DFT results

Within r2SCAN, FeVZr (Amm2) is found to have a unit cell volume (Z = 8) of 377.5 Å³. scheelite-type MoCaO4 (I4_1/a) was studied in HSE06, where its unit cell volume (Z = 4) equals 314.4 Å³ and its volume per atom equals 13.10 Å³. Within r2SCAN, Al2Be15Zr2 (R-3m) is found to have a unit cell volume (hexagonal axes) of 583.7 Å³, a number of atoms in the cell of 57 and a volume per atom of 10.24 Å³. Within r2SCAN+rVV10, MgLi2H4 (Cmmm) is found to have a unit cell volume of 140.1 Å³ and a number of atoms in the cell of 14. GaAl3P2As2 (P-1) was studied in r2SCAN+D4, where its unit cell volume (16 atoms) equals 352.2 Å³. Within r2SCAN, TaVC2 (P4/mmm) is found to have a unit cell volume of 40.81 Å³ and a number of formula units Z of 1. Within LDA, InCaO2Cl (C2/m) is found to have a unit cell volume of 348.1 Å³ and a number of formula units Z of 4. Within vdW-DF, AlBrF (P-1) is found to have a unit cell volume of 143.9 Å³ and a number of atoms in the cell of 6. ScTaGa (P4/nmm) was studied in PET-OMat-S (machine-learned potential), where its unit cell volume equals 117.9 Å³ and its number of atoms in the cell equals 6. Within r2SCAN+U, VNb3Sr4O12 (Im-3m) is found to have a unit cell volume of 516.8 Å³ and a number of atoms in the cell of 40. AlB2-type VB2 (P6/mmm) was studied in r2SCAN, where its unit cell volume (3 atoms) equals 23.25 Å³. Al4Se5S (Cm) was studied in HSE06+D3(BJ), where its unit cell volume equals 424.4 Å³, its number of atoms in the cell equals 20 and its volume per atom equals 21.22 Å³. Within r2SCAN, Ti3Te (I-4) is found to have a unit cell volume (32 atoms) of 587.8 Å³ and a volume per atom of 18.37 Å³. Within PBE, Sc3AlN4 (R-3m) is found to have a unit cell volume (hexagonal axes) of 258.5 Å³ and a number of formula units Z of 3. Within r2SCAN+D4, P5Br3O9 (R3m) is found to have a unit cell volume (hexagonal axes, Z = 3) of 1010 Å³ and a volume per atom of 19.81 Å³. Within LDA, Au2GeSSe2 (Cmc2_1) (remark: doubtful: it relaxed to a cell whose proportions differ from the given one's by over 8%) is found to have a unit cell volume of 567.7 Å³, a number of atoms in the cell of 24 and a volume per atom of 23.66 Å³.